Computed values

| compound | space group | theory | result |
|---|---|---|---|
| AlAuSrZn2 | I4mm, no. 107 | DFT-r2SCAN | states at the Fermi level per eV per atom of its element (Sr 4d) 0.80; states at the Fermi level per eV per atom of its element (Au 5d) 0.077; states at the Fermi level per eV per atom of its element (Zn 3d) 0.010; states at the Fermi level per eV per atom of its element (Al 3p) 0.67 |
| Ca2Na3O6Zr | C2/m, no. 12 | DFT-r2SCAN | states at the Fermi level per eV per atom of its element (Ca 3d) 0.034; states at the Fermi level per eV per atom of its element (Zr 4d) 0.013; states at the Fermi level per eV per atom of its element (O 2p) 1.05 |
| As2LaNiRh | P4/nmm, no. 129 | DFT-r2SCAN | states at the Fermi level per eV per atom of its element (La 5d) 0.23; states at the Fermi level per eV per atom of its element (La 4f) 0.046; states at the Fermi level per eV per atom of its element (Ni 3d) 0.19; states at the Fermi level per eV per atom of its element (Rh 4d) 0.53; states at the Fermi level per eV per atom of its element (As 4s) 0.015; states at the Fermi level per eV per atom of its element (As 4p) 0.15 |
| As2CoFeZr4 | Pm, no. 6 | DFT-r2SCAN | states at the Fermi level per eV per atom of its element (Zr 4d) 0.63; states at the Fermi level per eV per atom of its element (Fe 3d) 0.53; states at the Fermi level per eV per atom of its element (Co 3d) 0.59; states at the Fermi level per eV per atom of its element (As 4s) 0.014; states at the Fermi level per eV per atom of its element (As 4p) 0.097 |